Simulation summary

Crystal  Symmetry  Case  Method  Remark  Result
tetragonal MgZnO₂  No. 115  +1.6% (100) biaxial strain  DFT-PBEsol  -  me* 0.26 m0
Heusler Ru₂VGa  -  -  r²SCAN, from the Fermi surface  -  mean intraband plasma frequency 2.13 eV
rhombohedral LiN₃  No. 166  -  DFT-PBEsol  -  lowest optical phonon frequency at Γ (imaginary shown as negative) 114.1 1/cm; ε∞ (isotropic average) 2.830; n∞ (orientational average) 1.682; extraordinary minus ordinary refractive index 0.566
tetragonal EuZnSbF  No. 129  -  r²SCAN+rVV10  the magnetic order is undecided  magnetization M 0.00 μB/atom
LiAsSe2  Cc  -  r²SCAN+rVV10  -  ρ 4.54 g/cm3; energy above the convex hull of competing phases -22 meV per atom; crystal binding energy relative to isolated atoms 3.16 eV atom⁻¹
orthorhombic SrAl₂Se₄  No. 66  -  DFT-r2SCAN  -  r2SCAN electronic dielectric constant 4.89
MgZnTe2  P-4m2  -0.5% biaxial strain in the (001) plane  DFT-PBEsol  -  harmonic average of the effective mass of holes over crystal directions 0.279 m0; ΔE vs. the undeformed cell 0.254 meV per atom; avg. in-plane stress (+ = tension) -0.248 GPa
tetragonal Tl₅Cu₉Te₁₀  No. 82  -  DFT-r2SCAN  -  ρ 7.74 g/cm3; energy above the convex hull of competing phases 14 meV per atom; crystal binding energy relative to isolated atoms 3.02 eV atom⁻¹; D(EF) 0.37 per eV per atom
triclinic (NO₂)CoNF₄  No. 2  -  r²SCAN+U+rVV10  -  mean atomic volume 13.0 Å3/atom
tetragonal ZnCN₂  No. 119  -  r²SCAN, of the electrons alone, at long wavelengths  -  refractive index n 1.865; linear birefringence 0.605
CsBr2F  P4/mmm  +1% biaxial strain in the (001) plane  DFT-PBEsol  without LO-TO splitting  highest Γ-point phonon frequency 275 1/cm
orthorhombic Ti₂SiGe  No. 47  -  DFT-PBE  -  lowest optical phonon frequency at Γ (imaginary shown as negative) 77.30 1/cm